Computed values

Mn1 Rb2 S4 Si1 (space group Fddd)
functional: r2SCAN+rVV10
unit cell volume (64 atoms): 1762 Å³